First-principles data

Compound & Space group & Functional & Remark & Volume [Å³ per atom] \\
\hline
FeGaIn & Pmmm & r2SCAN meta-GGA & doubtful & 18.0 \\
CaEu(CN$_2$)Br$_2$ & Cm & r2SCAN meta-GGA & - & 21.3 \\